Computed values

With r²SCAN, we obtain for tetragonal V15WFe4 (P4/mmm, #123) a mean net atomic charge of V from Bader analysis of 0.37 e, a mean net atomic charge of W from Bader analysis of -1.33 e and a mean net atomic charge of Fe from Bader analysis of -1.06 e.

Calculations on PaCoGeH (P-6m2) with r²SCAN yield a mean net atomic charge of Pa from Bader analysis of 1.71 e, a mean net atomic charge of Co from Bader analysis of -0.37 e, a mean net atomic charge of Ge from Bader analysis of -0.89 e and a mean net atomic charge of H from Bader analysis of -0.46 e.

Calculations on orthorhombic Rh6PdPt5 (Immm, #71) with r²SCAN yield a mean net atomic charge of Rh from Bader analysis of 0.17 e, a mean net atomic charge of Pd from Bader analysis of 0.02 e and a mean net atomic charge of Pt from Bader analysis of -0.20 e.

With r²SCAN, we obtain for trigonal Hf3PtCu2 (P-3m1, #164) a mean net atomic charge of Hf from Bader analysis of 1.51 e, a mean net atomic charge of Pt from Bader analysis of -2.45 e and a mean net atomic charge of Cu from Bader analysis of -1.05 e.

With r²SCAN, we obtain for tetragonal BaGa4 (I4/mmm, #139) a mean net atomic charge of Ba from Bader analysis of 1.22 e and a mean net atomic charge of Ga from Bader analysis of -0.30 e.

Calculations on monoclinic Sc5ZrAs6 (C2/m, #12) with r²SCAN yield a mean net atomic charge of Sc from Bader analysis of 1.66 e, a mean net atomic charge of Zr from Bader analysis of 1.80 e and a mean net atomic charge of As from Bader analysis of -1.68 e.

With r²SCAN, we obtain for orthorhombic Hf2Ir5Pt (Pbam, #55) a mean net atomic charge of Hf from Bader analysis of 1.91 e, a mean net atomic charge of Ir from Bader analysis of -0.62 e and a mean net atomic charge of Pt from Bader analysis of -0.73 e.

With r²SCAN, we obtain for orthorhombic HfCrGa2 (Pnma, #62) a mean net atomic charge of Hf from Bader analysis of 1.34 e, a mean net atomic charge of Cr from Bader analysis of 0.27 e and a mean net atomic charge of Ga from Bader analysis of -0.80 e.

With r²SCAN, we obtain for Ti5RhIr4 (P4/mmm) a mean net atomic charge of Ti from Bader analysis of 1.52 e, a mean net atomic charge of Rh from Bader analysis of -1.38 e and a mean net atomic charge of Ir from Bader analysis of -1.55 e.

Calculations on monoclinic RbK2PuF6 (P2_1/c, #14) with r²SCAN+U yield a mean net atomic charge of Rb from Bader analysis of 0.91 e, a mean net atomic charge of K from Bader analysis of 0.90 e, a mean net atomic charge of Pu from Bader analysis of 2.27 e and a mean net atomic charge of F from Bader analysis of -0.83 e.

Calculations on orthorhombic Cs2AmNb2O7 (Cmcm, #63) with r²SCAN yield a mean net atomic charge of Cs from Bader analysis of 0.84 e, a mean net atomic charge of Am from Bader analysis of 1.84 e, a mean net atomic charge of Nb from Bader analysis of 2.76 e and a mean net atomic charge of O from Bader analysis of -1.29 e.

With r²SCAN, we obtain for tetragonal Ti4Ni4Ge7 (I4/mmm, #139) a mean net atomic charge of Ti from Bader analysis of 1.29 e, a mean net atomic charge of Ni from Bader analysis of -0.29 e and a mean net atomic charge of Ge from Bader analysis of -0.57 e.

Calculations on triclinic Ba13Bi11O36 (P-1, #2) with r²SCAN yield a mean net atomic charge of Ba from Bader analysis of 1.60 e, a mean net atomic charge of Bi from Bader analysis of 2.29 e and a mean net atomic charge of O from Bader analysis of -1.28 e.

Calculations on monoclinic Tl2HgNp3O12 (C2/m, #12) with r²SCAN yield a mean net atomic charge of Tl from Bader analysis of 0.86 e, a mean net atomic charge of Hg from Bader analysis of 1.10 e, a mean net atomic charge of Np from Bader analysis of 2.93 e and a mean net atomic charge of O from Bader analysis of -0.97 e.

With r²SCAN+rVV10, we obtain for orthorhombic TlCaI3 (Cmcm, #63) a mean net atomic charge of Tl from Bader analysis of 0.63 e, a mean net atomic charge of Ca from Bader analysis of 1.52 e and a mean net atomic charge of I from Bader analysis of -0.72 e.

With r²SCAN+rVV10, we obtain for hexagonal Y5Bi3 (P6_3/mcm, #193) a mean net atomic charge of Y from Bader analysis of 1.23 e and a mean net atomic charge of Bi from Bader analysis of -2.04 e.

Calculations on Rh2PdPt3 (P4/mmm) with r²SCAN yield a mean net atomic charge of Rh from Bader analysis of 0.22 e, a mean net atomic charge of Pd from Bader analysis of 0.10 e and a mean net atomic charge of Pt from Bader analysis of -0.18 e.

Calculations on hexagonal ThHg2 (P6_3/mmc, #194) with r²SCAN yield a mean net atomic charge of Th from Bader analysis of 1.74 e and a mean net atomic charge of Hg from Bader analysis of -0.87 e.

With r²SCAN, we obtain for monoclinic Cu2GeO3 (Cc, #9) a mean net atomic charge of Cu from Bader analysis of 0.67 e, a mean net atomic charge of Ge from Bader analysis of 2.41 e and a mean net atomic charge of O from Bader analysis of -1.25 e.

Calculations on orthorhombic BaCu5Al2 (Immm, #71) with r²SCAN yield a mean net atomic charge of Ba from Bader analysis of 1.17 e, a mean net atomic charge of Cu from Bader analysis of -0.67 e and a mean net atomic charge of Al from Bader analysis of 1.09 e.

Calculations on monoclinic Au4Sn (C2/m, #12) with r²SCAN yield a mean net atomic charge of Au from Bader analysis of -0.22 e and a mean net atomic charge of Sn from Bader analysis of 0.87 e.

With r²SCAN, we obtain for trigonal TlCuTcF6 (P312, #149) a mean net atomic charge of Tl from Bader analysis of 0.94 e, a mean net atomic charge of Cu from Bader analysis of 0.93 e, a mean net atomic charge of Tc from Bader analysis of 2.34 e and a mean net atomic charge of F from Bader analysis of -0.70 e.

With r²SCAN, we obtain for Ca8Fe3N8 (C2/m) a mean net atomic charge of Ca from Bader analysis of 1.45 e, a mean net atomic charge of Fe from Bader analysis of 0.57 e and a mean net atomic charge of N from Bader analysis of -1.66 e.

With r²SCAN, we obtain for tetragonal Ba2Ta5O9 (P4/mmm, #123) a mean net atomic charge of Ba from Bader analysis of 1.59 e, a mean net atomic charge of Ta from Bader analysis of 1.81 e and a mean net atomic charge of O from Bader analysis of -1.36 e.

Calculations on Cs4NaPu3O12 (I4/m) with r²SCAN+U yield a mean net atomic charge of Cs from Bader analysis of 0.86 e, a mean net atomic charge of Na from Bader analysis of 0.91 e, a mean net atomic charge of Pu from Bader analysis of 2.70 e and a mean net atomic charge of O from Bader analysis of -1.04 e.

With r²SCAN+U, we obtain for tetragonal Ba2V5O9 (P4/mmm, #123) a mean net atomic charge of Ba from Bader analysis of 1.58 e, a mean net atomic charge of V from Bader analysis of 1.67 e and a mean net atomic charge of O from Bader analysis of -1.28 e.

With r²SCAN, we obtain for FeRh2 (Cmmm) a mean net atomic charge of Fe from Bader analysis of 0.69 e and a mean net atomic charge of Rh from Bader analysis of -0.34 e.

With r²SCAN, we obtain for tetragonal Na7O2Br3 (I4/mmm, #139) a mean net atomic charge of Na from Bader analysis of 0.85 e, a mean net atomic charge of O from Bader analysis of -1.61 e and a mean net atomic charge of Br from Bader analysis of -0.91 e.

Calculations on tetragonal Ba8PdBi5 (I-4, #82) with r²SCAN+rVV10 yield a mean net atomic charge of Ba from Bader analysis of 1.23 e, a mean net atomic charge of Pd from Bader analysis of -1.36 e and a mean net atomic charge of Bi from Bader analysis of -1.69 e.

With r²SCAN, we obtain for rhombohedral YTa2Fe9 (R-3m, #166) a mean net atomic charge of Y from Bader analysis of 1.63 e, a mean net atomic charge of Ta from Bader analysis of 0.87 e and a mean net atomic charge of Fe from Bader analysis of -0.38 e.

Calculations on orthorhombic Pd3InSn2 (Cmcm, #63) with r²SCAN yield a mean net atomic charge of Pd from Bader analysis of -0.64 e, a mean net atomic charge of In from Bader analysis of 0.66 e and a mean net atomic charge of Sn from Bader analysis of 0.63 e.

With r²SCAN+rVV10, we obtain for orthorhombic La2AgInSe5 (Pnma, #62) a mean net atomic charge of Ag from Bader analysis of 0.25 e, a mean net atomic charge of La from Bader analysis of 1.85 e, a mean net atomic charge of In from Bader analysis of 1.23 e and a mean net atomic charge of Se from Bader analysis of -1.03 e.